formula & symmetry & system & functional & remark & result \\
\hline
NbPd2Al & P4/mmm & at 8 GPa & HISS & - & lowest optical phonon at the zone centre (negative if imaginary) 127.0 cm⁻¹ \\
In$_{2}$PtTi & Cmcm, No. 63 & - & r2SCAN & - & states at Fermi level with spin-orbit coupling 0.33 per eV per atom \\
BiMg$_{2}$O$_{6}$H$_{3}$ & Cm, No. 8 & - & r2SCAN+rVV10 & - & bulk modulus 88 GPa \\
CdP4 & P21/c & holes & r2SCAN + spin-orbit coupling & The undoped crystal's own electrons and holes change the coefficient by 10 μV/K or more up to 10¹⁹ per cm³ at 900 K, and the second set's often at heavier doping and lower temperature too. Those values hang on the gap, and on giving electrons and holes the same relaxation time. r2SCAN usually makes a gap too narrow. HSE06 gives these bands a gap of 1.03 eV & Seebeck coefficient at 300 K (doping 1e+18 per cm³) 342 μV/K; Seebeck coefficient at 300 K (doping 1e+19 per cm³) 164 μV/K; Seebeck coefficient at 300 K (doping 1e+20 per cm³) 95 μV/K; Seebeck coefficient at 300 K (doping 1e+21 per cm³) 37 μV/K \\